Computed values

| crystal | symmetry | method | result |
|---|---|---|---|
| Zr5MoRu4 | P4/mmm | r2SCAN | distance to the convex hull 33 meV per atom; cohesive energy (E_coh) 6.49 eV per atom; density of states at the Fermi level 0.47 per eV per atom; unrenormalised electronic heat capacity coefficient 11.1 mJ/(mol K²); crystal density 9.04 g/cc |
| Sr2Pd4Sn3 | #64 | r2SCAN | distance to the convex hull 31 meV per atom; cohesive energy (E_coh) 4.02 eV per atom; density of states at the Fermi level 0.43 per eV per atom; unrenormalised electronic heat capacity coefficient 9.09 mJ/(mol K²); crystal density 8.05 g/cc; ΔE_f with SOC -0.710 eV per atom |